DFT results

MoSe2Te6W3 in P-6m2, hexagonal / r²SCAN+rVV10 / 11 component of the elastic stiffness tensor in Voigt notation 152 GPa / 12 component of the elastic stiffness tensor in Voigt notation 30.7 GPa / 13 component of the elastic stiffness tensor in Voigt notation 11.3 GPa / 33 component of the elastic stiffness tensor in Voigt notation 45.5 GPa / 44 component of the elastic stiffness tensor in Voigt notation 17.9 GPa
B3CaF12 in P63/m, hexagonal / r2SCAN meta-GGA / ħω_p 0.15 eV / r.m.s. Fermi speed 0.10 ×10⁵ m/s / ρ0λ product 257 ×10⁻¹⁶ Ω m² / minimum plasma frequency 0.07 eV / largest intraband plasma frequency 0.17 eV / product of resistivity and electron mean free path along the most favourable axis 197 ×10⁻¹⁶ Ω m²
CoNbTa in Fmmm, orthorhombic / r2SCAN meta-GGA / ρλ along the worst axis 15.2 ×10⁻¹⁶ Ω m²
B2BaBe2O6 in Fddd, orthorhombic, electron carriers / r²SCAN + SOC / Seebeck coefficient at 300 K and a carrier concentration of 1e+18 cm⁻³ -424 μV K⁻¹ / Seebeck coefficient at 300 K and a carrier concentration of 1e+19 cm⁻³ -237 μV K⁻¹ / Seebeck coefficient at 300 K and a carrier concentration of 1e+20 cm⁻³ -118 μV K⁻¹ / Seebeck coefficient at 300 K and a carrier concentration of 1e+21 cm⁻³ -44 μV K⁻¹
Cl2FY in Immm, orthorhombic / r²SCAN+rVV10 / fluorine electric field gradient (Vzz) 3.59 ×10²¹ V/m² / F quadrupolar asymmetry parameter ηQ 0.05
Ge4LaPt2Sr in Amm2, orthorhombic / r2SCAN meta-GGA / atomic volume 21.4 Å3/atom
AuBa8Sb5 in I-4, tetragonal, Sb-121 Mossbauer data / r²SCAN+rVV10 / ⟨δ⟩ relative to InSb 1.11 mm/s
La2GaGe3 in Pmm2 / r2SCAN meta-GGA / λ at the reflectance dip 420 nm / minimum reflectance of the dip 44 %
Ca4AuSb3 in P63/mmc / r2SCAN meta-GGA / density 4.80 g/cm3 / energy above the convex hull of competing phases 135 meV per atom / cohesive energy 3.41 eV/atom / N(EF) 0.26 per eV per atom
Fr2Se3V in Cmcm, orthorhombic / r²SCAN+rVV10 / francium electric field gradient (Vzz) -14.0 ×10²¹ V/m² / Fr quadrupolar asymmetry parameter ηQ 0.76 / vanadium electric field gradient (Vzz) 8.22 ×10²¹ V/m² / V quadrupolar asymmetry parameter ηQ 0.01 / V NQCC (absolute value) 10.3 MHz / highest NQR transition frequency for V 2.22 MHz
Ba2P2O7 in C2/m / DFT (PBEsol) / frequency of the lowest Γ-point optical mode (negative values denote imaginary frequencies) -45.70 cm^-1 / mean electronic dielectric constant ε∞ 2.824 / n_avg (long-wavelength limit, mean over directions) 1.681
Al3Co4GaGe4 in I4mm, tetragonal / PBEsol+SOC / net magnetic moment μ 0.15 μ_B/atom
Ba2H3I in P-3m1 / r2SCAN meta-GGA / electron Fröhlich parameter αe 1.61 / polaron binding energy for electrons 112 meV / polaronic electron mass 0.68 mₑ / Fröhlich electron-phonon coupling parameter for holes 1.73 / hole-polaron binding energy Eb 116 meV / effective LO phonon energy ħω_LO 68 meV
F9Sr4 in I4/mmm, tetragonal / r2SCAN meta-GGA / in-plane (ab) electron effective mass 21 mₑ / c-axis electron effective mass 3.7 mₑ
AuGaPdTi in F-43m, cubic / r2SCAN meta-GGA / reflectivity at 450 nm 48 % / reflectivity at 550 nm 49 % / reflectivity at 633 nm 41 % / reflectivity at 650 nm 41 %
C-type O3Y2, V_Y–Ge_Y / HSE06 hybrid DFT (remark: Ge_Y–v_Y(-4) may not be converged) / transition level (4-/2-) above Ev 4.53 eV / transition level (4-/2-) below Ec 1.13 eV
NbPd9Y2 in P4/mmm, tetragonal / r2SCAN meta-GGA / 4d-projected local density of states at the Fermi level per eV per yttrium atom 0.12 / 4d-projected local density of states at the Fermi level per eV per niobium atom 0.43 / 4d-projected local density of states at the Fermi level per eV per palladium atom 0.035
BiO4Ta in P-1, triclinic / G0W0@r²SCAN (with r²SCAN's spin-orbit coupling added) / computed spin-orbit-corrected G0W0 minimum direct gap 4.12 eV / computed minimum direct gap minus fundamental gap from G0W0 with spin-orbit coupling 0.00 eV
K4(H6TeO6)(P4O12)·2H2O in C2/c, monoclinic, (11-1) surface, top layer H (out of HOP), then O (out of KH2O), O (out of TeO2), KH2 (out of KH2O), 2 O (out of HO3), OP (out of HOP), a half-occupied layer of H, H, K (out of KHO) and O, from the bulk band edges / r2SCAN meta-GGA / conduction band minimum below the vacuum level 2.53 eV
Ga5Lu3O12 in Ia-3d, cubic, N_O defect / HSE06 hybrid DFT / acceptor level (1-/0) above Ev 2.36 eV / acceptor level (1-/0) below Ec 2.84 eV
MgMnO12P3Ti in Cc, monoclinic / r²SCAN+U / 2p-projected electron count per O site in the occupied bands 5.1 / centre of gravity of the occupied O 2p states with respect to the top of the valence band -4.06 eV
Br4In3Tl in Cmmm, orthorhombic / HSE06 hybrid DFT / computed E_gap 1.63 eV
Be2CeH8Li in P-3, trigonal / r2SCAN meta-GGA / conduction-band density-of-states effective mass 25 mₑ / effective density of states at the conduction band edge at 300 K 3.2e+21 per cm³ / gap to the next-higher conduction band in the same spin channel 0.03 eV / energy of the opposite-spin conduction band minimum above the CBM 0.62 eV / m*_DOS,h 27 mₑ / valence-band effective DOS at 300 K 3.6e+21 per cm³
Ti4C3F in P63/mmc, (0001) surface / r2SCAN meta-GGA / surface energy 0.00 J m-2
gamma-GeMg2O4, non-spin-polarized / r2SCAN meta-GGA / shear elastic modulus 109 GPa / elastic modulus 272 GPa [lab value: GeMg2O4 (spinel, Fd-3m): shear modulus = 110 GPa (single crystal, 298 K)]
BaCaZnP2 in Cmc21, O on P's site, site 4a at 0 0.45 0.51, in the growth that favours it most / r²SCAN+rVV10 with HSE06 band edges / formation energy with the Fermi level at midgap 1.58 eV
Nb3S5 in P1 / HSE06 + SOC / S_undoped(300 K) with DOS scattering 94 μV K⁻¹ / S_undoped(600 K) with DOS scattering 72 μV K⁻¹ / S_undoped(900 K) with DOS scattering 59 μV K⁻¹
AsBaFZn in P4/nmm, tetragonal / HSE06 + SOC / ni(600 K) 5.9e+15 per cm³ / ni(900 K) 2.1e+17 per cm³
CdLiO5Pu in C2/c, monoclinic / r²SCAN+U / minimum plutonium–oxygen bond distance d_min 1.82 angstrom / minimum lithium–oxygen bond distance d_min 1.94 angstrom / minimum cadmium–oxygen bond distance d_min 2.09 angstrom
AgAs2Sr2 in C2/m, monoclinic / r²SCAN+rVV10 / Im ε_inter at ħω = 3 eV 12 / Im ε_inter at ħω = 5 eV 7.8
RbInPo2 in I4/mcm / HSE06 hybrid DFT / computed smallest direct band-gap energy Eg,dir 1.67 eV / computed electronic band gap Eg with SOC included 0.70 eV / computed minimum direct band gap with spin-orbit coupling 0.98 eV
OSc4Y in Cmcm, orthorhombic / r2SCAN meta-GGA / 4d-projected electron count per Y site in the occupied bands 2.5 / centroid of the occupied Y 4d PDOS (EF = 0) -0.93 eV / 3d-projected electron count per Sc site in the occupied bands 1.8 / centroid of the occupied Sc 3d PDOS (EF = 0) -0.93 eV / 2p-projected electron count per O site in the occupied bands 5.0 / centroid of the occupied O 2p PDOS (EF = 0) -6.07 eV